First-principles data

Formula; Symmetry; Theory; Result
Cr3Nb2WN6; Cmmm; DFT (PBEsol); "cell volume V 229.3 Å³; number of formula units Z 2"
KrF3; P21/c; rVV10; "cell volume V 262.2 Å³; number of atoms in the cell 16"
ErIrP; Pnma; r2SCAN meta-GGA; "cell volume V (Z = 4) 199.0 Å³; volume per atom 16.58 Å³"
CGe3; P-4m2; OFR2; "cell volume V 67.51 Å³; number of formula units Z 1"
ordered Mg0.5Zn0.5Se; R-3m; DFT (PBEsol); "cell volume V (hexagonal axes) 231.6 Å³; number of atoms in the cell 12"
Hf3GeO8; P-43m; r2SCAN meta-GGA; cell volume V (Z = 1) 127.8 Å³
Ca2Ga(CN3)(CN2); P1; r2SCAN meta-GGA; cell volume V (10 atoms) 137.6 Å³
corundum-type Mg4Ta2O9; P-3c1; TPSS; "cell volume V 328.4 Å³; number of atoms in the cell 30"
ZrWSn2Se6S2; C2/m; DFT (PBEsol); cell volume V (Z = 2) 589.1 Å³
Hg2Zn3S3Se2; R3m; Stillinger-Weber (force field); "cell volume V (hexagonal axes) 686.2 Å³; number of formula units Z 3"
La2Zr2S7; Fd-3m; DFT (PBEsol); "cell volume V 2117 Å³; number of formula units Z 8"
ZrCl (zirconium monochloride); R-3m; r²SCAN+rVV10; "cell volume V (hexagonal axes, 12 atoms) 271.0 Å³; volume per atom 22.58 Å³"